1. AlCuSrS₃ (P2₁/m): r2SCAN meta-GGA zz component of the Sr electric-field-gradient tensor in its principal axis system -3.05 ×10²¹ V/m², electric field gradient asymmetry η at the strontium nucleus 0.51, absolute value of eQV_zz/h at the strontium nucleus 22.5 MHz, frequency of the uppermost Sr NQR line 3.67 MHz, zz component of the Cu electric-field-gradient tensor in its principal axis system -1.19 ×10²¹ V/m², electric field gradient asymmetry η at the copper nucleus 0.84
2. IrRh₂Mg₃Y₃ (P6̄2m): r2SCAN meta-GGA zz component of the Rh electric-field-gradient tensor in its principal axis system 6.17 ×10²¹ V/m², electric field gradient asymmetry η at the rhodium nucleus 0.00
3. IrScCa₂O₆ (C2/m): r2SCAN meta-GGA zz component of the Ca electric-field-gradient tensor in its principal axis system -2.37 ×10²¹ V/m², electric field gradient asymmetry η at the calcium nucleus 0.40, absolute value of eQV_zz/h at the calcium nucleus 2.34 MHz, frequency of the uppermost Ca NQR line 0.492 MHz, zz component of the Sc electric-field-gradient tensor in its principal axis system -1.05 ×10²¹ V/m², electric field gradient asymmetry η at the scandium nucleus 0.68
4. InAu₆Cu (P4/mmm): r2SCAN meta-GGA zz component of the Cu electric-field-gradient tensor in its principal axis system 0.39 ×10²¹ V/m², electric field gradient asymmetry η at the copper nucleus 0.00, absolute value of eQV_zz/h at the copper nucleus 2.10 MHz, frequency of the uppermost Cu NQR line 1.05 MHz, zz component of the In electric-field-gradient tensor in its principal axis system 0.51 ×10²¹ V/m², electric field gradient asymmetry η at the indium nucleus 0.00
5. GaCa₆Sb₂ (P6̄2m): r2SCAN+rVV10 zz component of the Ga electric-field-gradient tensor in its principal axis system -7.71 ×10²¹ V/m², electric field gradient asymmetry η at the gallium nucleus 0.00, absolute value of eQV_zz/h at the gallium nucleus 31.9 MHz, frequency of the uppermost Ga NQR line 15.9 MHz, zz component of the Sb electric-field-gradient tensor in its principal axis system 3.46 ×10²¹ V/m², electric field gradient asymmetry η at the antimony nucleus 0.00
6. Sn₅Fe₂Hf₄ (P2/m): r2SCAN meta-GGA zz component of the Fe electric-field-gradient tensor in its principal axis system -4.08 ×10²¹ V/m², electric field gradient asymmetry η at the iron nucleus 0.11
7. CoFe₄B₂P (I4/mcm): r2SCAN meta-GGA zz component of the Fe electric-field-gradient tensor in its principal axis system 2.24 ×10²¹ V/m², electric field gradient asymmetry η at the iron nucleus 0.49, zz component of the Co electric-field-gradient tensor in its principal axis system 4.00 ×10²¹ V/m², electric field gradient asymmetry η at the cobalt nucleus 0.00, absolute value of eQV_zz/h at the cobalt nucleus 40.6 MHz, frequency of the uppermost Co NQR line 8.70 MHz
8. Ba2IrPtN (P4/mmm): r2SCAN+rVV10 zz component of the Ba electric-field-gradient tensor in its principal axis system -16.5 ×10²¹ V/m², electric field gradient asymmetry η at the barium nucleus 0.61, absolute value of eQV_zz/h at the barium nucleus 94.4 MHz, frequency of the uppermost Ba NQR line 50.0 MHz, zz component of the N electric-field-gradient tensor in its principal axis system -4.71 ×10²¹ V/m², electric field gradient asymmetry η at the nitrogen nucleus 0.00
9. ScCrCo2Sb2 (Pmn21): r2SCAN meta-GGA zz component of the Sc electric-field-gradient tensor in its principal axis system -0.29 ×10²¹ V/m², electric field gradient asymmetry η at the scandium nucleus 0.24, absolute value of eQV_zz/h at the scandium nucleus 1.54 MHz, frequency of the uppermost Sc NQR line 0.327 MHz, zz component of the Cr electric-field-gradient tensor in its principal axis system 0.71 ×10²¹ V/m², electric field gradient asymmetry η at the chromium nucleus 0.57
10. CuRb₂PS₄ (Fddd): r2SCAN+rVV10 zz component of the Rb electric-field-gradient tensor in its principal axis system 5.34 ×10²¹ V/m², electric field gradient asymmetry η at the rubidium nucleus 0.54, absolute value of eQV_zz/h at the rubidium nucleus 17.2 MHz, frequency of the uppermost Rb NQR line 9.03 MHz, zz component of the Cu electric-field-gradient tensor in its principal axis system -0.61 ×10²¹ V/m², electric field gradient asymmetry η at the copper nucleus 0.89
11. MnFr₃O₄ (Imm2): r2SCAN+U+rVV10 zz component of the Mn electric-field-gradient tensor in its principal axis system 0.59 ×10²¹ V/m², electric field gradient asymmetry η at the manganese nucleus 0.35, absolute value of eQV_zz/h at the manganese nucleus 4.71 MHz, frequency of the uppermost Mn NQR line 1.38 MHz
12. CrCu₂Rb₂Te₄ (C2/m): r2SCAN+rVV10 zz component of the Rb electric-field-gradient tensor in its principal axis system -3.22 ×10²¹ V/m², electric field gradient asymmetry η at the rubidium nucleus 0.12, absolute value of eQV_zz/h at the rubidium nucleus 10.4 MHz, frequency of the uppermost Rb NQR line 5.22 MHz, zz component of the Cu electric-field-gradient tensor in its principal axis system 2.55 ×10²¹ V/m², electric field gradient asymmetry η at the copper nucleus 0.95
13. BiAu₂Na₄P (Amm2): r2SCAN meta-GGA zz component of the Bi electric-field-gradient tensor in its principal axis system -30.2 ×10²¹ V/m², electric field gradient asymmetry η at the bismuth nucleus 0.90, absolute value of eQV_zz/h at the bismuth nucleus 308 MHz, frequency of the uppermost Bi NQR line 47.7 MHz, zz component of the P electric-field-gradient tensor in its principal axis system -3.62 ×10²¹ V/m², electric field gradient asymmetry η at the phosphorus nucleus 0.37
14. Ba5ScTi4O15 (Cm): r2SCAN meta-GGA zz component of the Sc electric-field-gradient tensor in its principal axis system -4.01 ×10²¹ V/m², electric field gradient asymmetry η at the scandium nucleus 0.24, absolute value of eQV_zz/h at the scandium nucleus 21.3 MHz, frequency of the uppermost Sc NQR line 4.55 MHz
15. Zn₁₁CuTi (C2/m): r2SCAN meta-GGA zz component of the Ti electric-field-gradient tensor in its principal axis system -1.78 ×10²¹ V/m², electric field gradient asymmetry η at the titanium nucleus 0.66, absolute value of eQV_zz/h at the titanium nucleus 10.7 MHz, frequency of the uppermost Ti NQR line 2.18 MHz, zz component of the Cu electric-field-gradient tensor in its principal axis system -0.96 ×10²¹ V/m², electric field gradient asymmetry η at the copper nucleus 0.45
16. TaF5 (Pnma): r2SCAN+rVV10 zz component of the Ta electric-field-gradient tensor in its principal axis system -28.7 ×10²¹ V/m², electric field gradient asymmetry η at the tantalum nucleus 0.30, absolute value of eQV_zz/h at the tantalum nucleus 2204 MHz, frequency of the uppermost Ta NQR line 468 MHz
17. CuRhNbTa (Pmmm): r2SCAN meta-GGA zz component of the Ta electric-field-gradient tensor in its principal axis system 3.59 ×10²¹ V/m², electric field gradient asymmetry η at the tantalum nucleus 0.09, absolute value of eQV_zz/h at the tantalum nucleus 275 MHz, frequency of the uppermost Ta NQR line 59.0 MHz, zz component of the Nb electric-field-gradient tensor in its principal axis system 0.79 ×10²¹ V/m², electric field gradient asymmetry η at the niobium nucleus 0.19
18. Gd₂RaSi₃O₁₀ (P2₁/m): r2SCAN meta-GGA zz component of the Ra electric-field-gradient tensor in its principal axis system 18.7 ×10²¹ V/m², electric field gradient asymmetry η at the radium nucleus 0.45, zz component of the Gd electric-field-gradient tensor in its principal axis system 8.56 ×10²¹ V/m², electric field gradient asymmetry η at the gadolinium nucleus 0.82, absolute value of eQV_zz/h at the gadolinium nucleus 263 MHz, frequency of the uppermost Gd NQR line 146 MHz
19. Ni₉Cr₂W (P4/mmm): r2SCAN meta-GGA zz component of the Cr electric-field-gradient tensor in its principal axis system -0.55 ×10²¹ V/m², electric field gradient asymmetry η at the chromium nucleus 0.00, absolute value of eQV_zz/h at the chromium nucleus 2.00 MHz, frequency of the uppermost Cr NQR line 1.00 MHz
20. Au₂Ta₄CN (P3̄m1): r2SCAN meta-GGA zz component of the N electric-field-gradient tensor in its principal axis system -0.08 ×10²¹ V/m², electric field gradient asymmetry η at the nitrogen nucleus 0.00, absolute value of eQV_zz/h at the nitrogen nucleus 0.039 MHz, frequency of the uppermost N NQR line 0.030 MHz
21. Pd₉Cr₂Mo (P4/mmm): r2SCAN meta-GGA zz component of the Mo electric-field-gradient tensor in its principal axis system -0.50 ×10²¹ V/m², electric field gradient asymmetry η at the molybdenum nucleus 0.00, absolute value of eQV_zz/h at the molybdenum nucleus 0.268 MHz, frequency of the uppermost Mo NQR line 0.080 MHz, zz component of the Cr electric-field-gradient tensor in its principal axis system -0.43 ×10²¹ V/m², electric field gradient asymmetry η at the chromium nucleus 0.00
22. Sr2PtSi3 (P6/mmm): r2SCAN meta-GGA zz component of the Si electric-field-gradient tensor in its principal axis system -1.95 ×10²¹ V/m²
23. SrLaAgTe3 (Cmcm): r2SCAN+rVV10 zz component of the La electric-field-gradient tensor in its principal axis system 2.03 ×10²¹ V/m², electric field gradient asymmetry η at the lanthanum nucleus 0.26, absolute value of eQV_zz/h at the lanthanum nucleus 10.1 MHz, frequency of the uppermost La NQR line 2.16 MHz
24. SnAl₂Ga₃Ba₅ (P6̄m2): r2SCAN meta-GGA zz component of the Ga electric-field-gradient tensor in its principal axis system 1.02 ×10²¹ V/m², electric field gradient asymmetry η at the gallium nucleus 0.82, absolute value of eQV_zz/h at the gallium nucleus 4.21 MHz, frequency of the uppermost Ga NQR line 2.33 MHz, zz component of the Al electric-field-gradient tensor in its principal axis system 0.88 ×10²¹ V/m², electric field gradient asymmetry η at the aluminum nucleus 0.00